DFT results

r2SCAN shifted to the HSE06 gap gives Ga₂CrNpO₈ in Cmmm a refractive index na at 589 nm of 2.67, a RI at 589 nm (along b) of 2.19 and a refractive index n in the crystallographic c direction at λ = 589 nm of 2.49.

HSE06 gives Na₂Tl₃GaBr₆ in C2/m a computed direct gap Eg^dir of 2.69 eV, a computed band gap including spin-orbit coupling of 2.51 eV and a computed smallest direct gap including spin–orbit coupling (SOC) of 2.56 eV.